DFT results

crystal, space group, system, theory, result
SrRhPdSn2, P4/nmm, -, r2SCAN, shear modulus 34.9 GPa; Young's modulus 92.5 GPa; Poisson ratio 0.33; density 7.84 g/cm³; hydrostatic bulk modulus 88.7 GPa; universal anisotropy index 0.16
La2Ru3Si, R-3m, -, r2SCAN, reflectance (450 nm) 50 %; reflectance (550 nm) 56 %; reflectance (633 nm) 61 %; reflectance (650 nm) 63 %
NbIr(100)/zinc gallate (100) junction, -, -, r2SCAN+rVV10, shortest distance across 2.01 Å
Ni2RhTe6, P-31m, -, r2SCAN+rVV10, field gradient Vzz (Te) 12.0 ×10²¹ V/m²; field gradient's asymmetry (Te) 0.45
NiCoPuO6, P-31c, -, HSE06, sizes of the largest moments within atomic spheres (Ni) 1.70 μB; sizes of the largest moments within atomic spheres (Pu) 1.44 μB
LaRh5SnP2, P4/mmm, -, r2SCAN, interband ε2 (0.5 eV) 27; interband ε2 (0.75 eV) 35; interband ε2 (1 eV) 28; interband ε2 (1.25 eV) 23; interband ε2 (1.5 eV) 20; interband ε2 (2 eV) 17
Al4C2SeS, I-4, "(110) slab, terminated by Al over CS, from the bulk band edges", r2SCAN, surface ionization energy 5.7 eV
lanthanum monophosphide (LaP), P6_3/mmc, -, HSE06, calculated least direct gap 0.57 eV
Sr8NiAu2, C2/m, -, r2SCAN, net spin moment (with spin-orbit coupling) 0.06 μB per formula unit
Ag3Sb3O6(PO4)2, P21/c, -, r2SCAN, bulk over shear modulus 1.99; longitudinal sound speed 5.73 km/s; transverse sound speed 3.15 km/s; mean sound speed 3.51 km/s; Debye temperature 451 K; minimum lattice thermal conductivity 1.2 W/(m K)
RbAgCO3, Ibca, -, r2SCAN shifted to the HSE06 gap, refractive index at 589 nm (along a) 1.79; refractive index at 589 nm (along b) 1.81; refractive index at 589 nm (along c) 1.86
InAl3As2P2, P3m1, -0.5% uniaxial strain along [11-20], PBEsol, volume 23 Å³ per atom